Simulation summary

Compound	Symmetry	Case	Functional	Result	observed
NaInNpCl₆	P3̄1c, trigonal	-	r²SCAN+rVV10	sizes of spin moments (with spin-orbit coupling, Np) 2.73 μB; net spin moment (with spin-orbit coupling) 2.87 μB per formula unit	-
KBrF₄	I4/mcm, tetragonal	neutral F self-interstitial (Fᵢ), 24-atom cell	TASK	computed widest gap near the Fermi level 4.172 eV; computed gap between filled and empty levels 0.137 eV	-
GaAl₄B₃N₈	Cm, monoclinic	neutral missing N atom (V(N)) (site 5 of 8), 48-atom cell, from the pure elements	r2SCAN	defect formation energy 5.40 eV	-
YCrTeO₆	P3̄1c, trigonal	-	r2SCAN	density 5.49 g/cm³; energy above competing phases -15 meV/atom; cohesive energy 5.34 eV/atom	-
Ca₉In₃N₂	P3̄m1, trigonal	neutral missing N atom (V(N)), 28-atom cell	v2-sregTM	density of states within about 0.4 eV of the Fermi level 0.813 states/eV per atom	-
SnSiS₃	P2₁/c, monoclinic	at 300 K	r²SCAN+rVV10	median free path (heat carriers) 27 nm; median speed (heat carriers) 2.0 km/s; median lifetime (heat carriers) 13 ps	-
BeInAlSe4	I-4	-	PBEsol	static permittivity 10.1	-
YAl₀.₂₅Lu₀.₇₅O₃/LaGa₀.₅Sc₀.₅O₃ heterojunction, (001) orientation, at the in-plane lattice constant of SrTiO₃	-	-	a dielectric-dependent hybrid + SOC	hole barrier from the first layer into the second 0.439 eV; computed first layer's gap 6.316 eV; computed second layer's gap 6.711 eV	-
PtTe	R3̄m, rhombohedral	-	RPBE	lattice constant a 4.041 Å; lattice constant c 21.404 Å	a = 3.963, c = 19.983 Å (ZrCl type, monoclinic structure described in idealised rhombohedral symmetry, hexagonal axes)
La4Mg	I4/m	-	PBEsol	logarithmic mean energy of the phonons that couple 6.7 meV; London penetration depth without defects 82 nm; coherence length without defects 25 nm; spread of the superconducting gap over the Fermi surface 16 %; product of λ and the phonons' mean square energy 76 meV²	-
CaAgCuSi₂	I4̄m2, tetragonal	-	PET-MAD-S 1.6 (machine-learned potential)	bulk modulus 84 GPa	-
SrMg₂I₆	-	Br substituting for I (Br(I)) (next to 2 Mg and 1 Sr) in a sheet, 1 in 18	PBEsol	electron affinity 2.95 eV	-